Simulation summary

With WC, we obtain for cubic NiAuTe (space group F-43m, #216) a density of states within about 0.2 eV of the Fermi energy of 0.530 states/eV per atom and a mean magnitude of the group velocity on the Fermi surface of 6.072 10⁵ m/s.
With DFT (PBEsol), we obtain for tetragonal IrCoNi2Al4 (space group I4mm, #107) a density of states within about 0.2 eV of the Fermi energy of 0.536 states/eV per atom, a shear modulus (VRH average) of 65.70 GPa, a Hill-averaged Young's modulus of 177.0 GPa, an elastic stiffness constant C11 of 321.8 GPa, an elastic stiffness constant C12 of 73.05 GPa and an elastic stiffness constant C13 of 183.4 GPa.
With DFT (PBEsol), we obtain for Ni5Al2In (space group Cmmm) a density of states within about 0.2 eV of the Fermi energy of 0.496 states/eV per atom.
Calculations on MgSc2TiO (space group P4/mmm) (on the lattice of MgSc2ZrO) with mBEEF yield a density of states within about 0.2 eV of the Fermi energy of 0.816 states/eV per atom.
With HSE06 hybrid DFT, we obtain for orthorhombic Ba2ScO3 (space group Immm, #71) (+1.5% strain applied along the [001] axis) a density of states within about 0.2 eV of the Fermi energy of 0.104 states/eV per atom, an energy relative to the unstrained structure of 1.517 meV per atom and a σ (uniaxial, tension positive) of 1.727 GPa.
Calculations on orthorhombic Nb3V2Cr (space group Cmmm, #65) with LAK yield a density of states within about 0.2 eV of the Fermi energy of 1.313 states/eV per atom.
Calculations on Sc4Te3Se (space group Cmmm) (+1.2% uniaxial strain along [100]) with DFT (PBEsol) yield a density of states within about 0.2 eV of the Fermi energy of 0.603 states/eV per atom, an energy relative to the unstrained structure of 0.549 meV per atom and a σ (uniaxial, tension positive) of 0.720 GPa.
With r2SCAN meta-GGA, we obtain for cubic RhCuAl6 (space group Fm-3m, #225) (remark: doubtful) a density of states within about 0.2 eV of the Fermi energy of 0.371 states/eV per atom.